crystal & symmetry & functional & K (self-consistent r2SCAN+SOC) [MJ/m³] & magnetocrystalline anisotropy energy (MAE) per magnetic atom from self-consistent r²SCAN calculations [meV] \\
\hline
ZrFe₄P₂ & P4₂/mnm, no. 136 & r²SCAN with spin-orbit coupling, self-consistent & 1.13 & 0.158 \\